DFT results

When Pd$_{2}$Se$_{3}$ (space group Cmcm) is calculated with r²SCAN+rVV10, the phonon contribution to the Helmholtz free energy (T = 50 K) is 28 meV atom⁻¹, the phonon contribution to the Helmholtz free energy (T = 100 K) is 23 meV atom⁻¹, the phonon contribution to the Helmholtz free energy (T = 200 K) is 1 meV atom⁻¹, the phonon contribution to the Helmholtz free energy (T = 298 K) is -32 meV atom⁻¹, the phonon contribution to the Helmholtz free energy (T = 600 K) is -176 meV atom⁻¹ and the phonon contribution to the Helmholtz free energy (T = 1000 K) is -426 meV atom⁻¹. We ran DFT (r²SCAN) on rock-salt CoO (start: r²SCAN) and found that its r²SCAN bandgap before the G₀W₀ correction is 0.88 eV. We ran DFT-PBEsol on Nb2MoIr3Co6 (space group Pmmm) (-1.2% biaxial strain in the (001) plane) and found that its N(E) within ~0.4 eV of E$_{F}$ is 0.833 states/eV per atom, its highest spin magnetic moment among all atomic sites is 0.000 μ_B, its strain-induced change in total energy is 5.568 meV atom⁻¹ and its half-trace of the in-plane stress tensor (compression negative) is -5.988 GPa. When ScMg$_{2}$Zr$_{2}$ (space group I4/mmm) is calculated with DFT-r2SCAN, the formation energy per atom is 0.01 eV/atom. When La$_{2}$Sc$_{2}$Sn$_{2}$O (space group I4/mmm) is calculated with DFT-r2SCAN (remark: metallic, and in good metals electrons carry most of the heat), the B/G is 1.68, the longitudinal sound velocity is 4.74 km s⁻¹, the transverse elastic wave velocity v$_{t}$ is 2.73 km s⁻¹, the Debye sound velocity v$_{D}$ is 3.03 km s⁻¹, the characteristic Debye temperature Θ is 311 K and the minimal lattice thermal conductivity (k$_{min}$) is 0.67 W/m·K. When BaSr$_{3}$Zr$_{4}$Se$_{12}$ (space group Pm) is calculated with r²SCAN+rVV10, the volume is 26.1 Å^3/atom. We ran r²SCAN with HSE06 band edges on TiB$_{2}$ on top of Ge(100) (remark: this method failed its lab check) and found that its E$_{c}$ − E$_{F}$ at the interface is 0.56 eV and its E$_{F}$ − E$_{v}$ at the interface is 0.10 eV. We ran DFT-r2SCAN on YIr$_{2}$Al$_{5}$ (space group Immm) and found that its product of resistivity and electron mean free path along the least favourable axis is 16.6 ×10⁻¹⁶ Ω m².